RhSn (P213), electrons / r²SCAN with spin–orbit coupling (remark: The undoped crystal's own electrons and holes change the coefficient by 10 μV/K or more up to 10²¹ per cm³ at 300 K, up to 10²¹ at 600 K and up to 10²¹ at 900 K, and the second set's often at heavier doping and lower temperature too. Those values, of which some even have their sign reversed, hang on the overlap, and on giving electrons and holes the same relaxation time. HSE06 gives these bands no gap) / absolute Seebeck coefficient S(T = 900 K) at doping level N = 1e+18 cm⁻³: 30 μV K⁻¹ / absolute Seebeck coefficient S(T = 900 K) at doping level N = 1e+19 cm⁻³: 30 μV K⁻¹ / absolute Seebeck coefficient S(T = 900 K) at doping level N = 1e+20 cm⁻³: 27 μV K⁻¹ / absolute Seebeck coefficient S(T = 900 K) at doping level N = 1e+21 cm⁻³: -15 μV K⁻¹
ScB2C2 (Pbam), electrons / r²SCAN with spin–orbit coupling (remark: The undoped crystal's own electrons and holes change the coefficient by 10 μV/K or more up to 10²¹ per cm³ at 300 K, up to 10²¹ at 600 K and up to 10²¹ at 900 K, and the second set's often at heavier doping and lower temperature too. Those values hang on the overlap, and on giving electrons and holes the same relaxation time. r2SCAN can close a real gap) / absolute Seebeck coefficient S(T = 900 K) at doping level N = 1e+18 cm⁻³: -7 μV K⁻¹ / absolute Seebeck coefficient S(T = 900 K) at doping level N = 1e+19 cm⁻³: -7 μV K⁻¹ / absolute Seebeck coefficient S(T = 900 K) at doping level N = 1e+21 cm⁻³: -5 μV K⁻¹
potassium sodium tungsten oxide KNa$_{3}$WO$_{5}$ (No. 12), p-type carriers / HSE06 with spin–orbit coupling (remark: The holes are so heavy that they may hop rather than move in bands, which the calculation assumes) / absolute Seebeck coefficient S(T = 900 K) at doping level N = 1e+18 cm⁻³: 848 μV K⁻¹ / absolute Seebeck coefficient S(T = 900 K) at doping level N = 1e+19 cm⁻³: 649 μV K⁻¹ / absolute Seebeck coefficient S(T = 900 K) at doping level N = 1e+20 cm⁻³: 451 μV K⁻¹ / absolute Seebeck coefficient S(T = 900 K) at doping level N = 1e+21 cm⁻³: 253 μV K⁻¹
TlSe-type InTe$_{2}$Tl, p-type carriers / r²SCAN with spin–orbit coupling (remark: The undoped crystal's own electrons and holes change the coefficient by 10 μV/K or more up to 10¹⁸ per cm³ at 600 K and up to 10¹⁹ at 900 K, and the second set's often at heavier doping and lower temperature too. Those values hang on the gap, and on giving electrons and holes the same relaxation time. r2SCAN usually makes a gap too narrow. HSE06 gives these bands a gap of 0.84 eV) / absolute Seebeck coefficient S(T = 900 K) at doping level N = 1e+18 cm⁻³: 7 μV K⁻¹ / absolute Seebeck coefficient S(T = 900 K) at doping level N = 1e+19 cm⁻³: 336 μV K⁻¹ / absolute Seebeck coefficient S(T = 900 K) at doping level N = 1e+20 cm⁻³: 184 μV K⁻¹ / absolute Seebeck coefficient S(T = 900 K) at doping level N = 1e+21 cm⁻³: 87 μV K⁻¹
barium germanide Ba$_{2}$Ge (No. 62), conduction electrons / r²SCAN with spin–orbit coupling (remark: The undoped crystal's own electrons and holes change the coefficient by 10 μV/K or more up to 10¹⁸ per cm³ at 300 K, up to 10¹⁹ at 600 K and up to 10²⁰ at 900 K, and the second set's often at heavier doping and lower temperature too. Those values hang on the gap, and on giving electrons and holes the same relaxation time. r2SCAN usually makes a gap too narrow. HSE06 gives these bands a gap of 0.33 eV) / absolute Seebeck coefficient S(T = 900 K) at doping level N = 1e+19 cm⁻³: -90 μV K⁻¹ / absolute Seebeck coefficient S(T = 900 K) at doping level N = 1e+20 cm⁻³: -157 μV K⁻¹ / absolute Seebeck coefficient S(T = 900 K) at doping level N = 1e+21 cm⁻³: -84 μV K⁻¹
S$_{2}$SeSn$_{3}$ (No. 164), conduction electrons / HSE06 with spin–orbit coupling / absolute Seebeck coefficient S(T = 900 K) at doping level N = 1e+18 cm⁻³: -20 μV K⁻¹ / absolute Seebeck coefficient S(T = 900 K) at doping level N = 1e+19 cm⁻³: -47 μV K⁻¹ / absolute Seebeck coefficient S(T = 900 K) at doping level N = 1e+20 cm⁻³: -150 μV K⁻¹ / absolute Seebeck coefficient S(T = 900 K) at doping level N = 1e+21 cm⁻³: -77 μV K⁻¹
cubic antiperovskite Ba$_{3}$OSn, conduction electrons / HSE06 with spin–orbit coupling / absolute Seebeck coefficient S(T = 900 K) at doping level N = 1e+18 cm⁻³: 26 μV K⁻¹ / absolute Seebeck coefficient S(T = 900 K) at doping level N = 1e+19 cm⁻³: 11 μV K⁻¹ / absolute Seebeck coefficient S(T = 900 K) at doping level N = 1e+20 cm⁻³: -91 μV K⁻¹ / absolute Seebeck coefficient S(T = 900 K) at doping level N = 1e+21 cm⁻³: -94 μV K⁻¹
sodium cadmium arsenide NaCdAs (No. 62), p-type carriers / r²SCAN with spin–orbit coupling (remark: The undoped crystal's own electrons and holes change the coefficient by 10 μV/K or more up to 10¹⁹ per cm³ at 300 K, up to 10¹⁹ at 600 K and up to 10²⁰ at 900 K, and the second set's often at heavier doping and lower temperature too. Those values, of which some even have their sign reversed, hang on the gap, and on giving electrons and holes the same relaxation time. r2SCAN can close a real gap. HSE06 gives these bands a gap of 0.14 eV) / absolute Seebeck coefficient S(T = 900 K) at doping level N = 1e+18 cm⁻³: -77 μV K⁻¹ / absolute Seebeck coefficient S(T = 900 K) at doping level N = 1e+20 cm⁻³: 228 μV K⁻¹ / absolute Seebeck coefficient S(T = 900 K) at doping level N = 1e+21 cm⁻³: 116 μV K⁻¹
potassium magnesium chloride K$_{2}$MgCl$_{4}$ (No. 139), p-type carriers / r²SCAN with spin–orbit coupling / absolute Seebeck coefficient S(T = 900 K) at doping level N = 1e+18 cm⁻³: 843 μV K⁻¹ / absolute Seebeck coefficient S(T = 900 K) at doping level N = 1e+19 cm⁻³: 645 μV K⁻¹ / absolute Seebeck coefficient S(T = 900 K) at doping level N = 1e+20 cm⁻³: 447 μV K⁻¹ / absolute Seebeck coefficient S(T = 900 K) at doping level N = 1e+21 cm⁻³: 253 μV K⁻¹
ScInSnF6 (P3m1), electrons / r²SCAN with spin–orbit coupling / absolute Seebeck coefficient S(T = 900 K) at doping level N = 1e+18 cm⁻³: -733 μV K⁻¹ / absolute Seebeck coefficient S(T = 900 K) at doping level N = 1e+19 cm⁻³: -535 μV K⁻¹ / absolute Seebeck coefficient S(T = 900 K) at doping level N = 1e+20 cm⁻³: -341 μV K⁻¹ / absolute Seebeck coefficient S(T = 900 K) at doping level N = 1e+21 cm⁻³: -166 μV K⁻¹
cubic Na$_{3}$Sb, conduction electrons / r²SCAN with spin–orbit coupling (remark: The undoped crystal's own electrons and holes change the coefficient by 10 μV/K or more up to 10¹⁸ per cm³ at 900 K, and the second set's often at heavier doping and lower temperature too. Those values hang on the gap, and on giving electrons and holes the same relaxation time. r2SCAN usually makes a gap too narrow. HSE06 gives these bands a gap of 0.96 eV) / absolute Seebeck coefficient S(T = 900 K) at doping level N = 1e+18 cm⁻³: -567 μV K⁻¹ / absolute Seebeck coefficient S(T = 900 K) at doping level N = 1e+19 cm⁻³: -386 μV K⁻¹ / absolute Seebeck coefficient S(T = 900 K) at doping level N = 1e+20 cm⁻³: -199 μV K⁻¹ / absolute Seebeck coefficient S(T = 900 K) at doping level N = 1e+21 cm⁻³: -71 μV K⁻¹
B$_{6}$CLi (No. 38), p-type carriers / r²SCAN with spin–orbit coupling / absolute Seebeck coefficient S(T = 900 K) at doping level N = 1e+18 cm⁻³: 709 μV K⁻¹ / absolute Seebeck coefficient S(T = 900 K) at doping level N = 1e+19 cm⁻³: 511 μV K⁻¹ / absolute Seebeck coefficient S(T = 900 K) at doping level N = 1e+20 cm⁻³: 318 μV K⁻¹ / absolute Seebeck coefficient S(T = 900 K) at doping level N = 1e+21 cm⁻³: 161 μV K⁻¹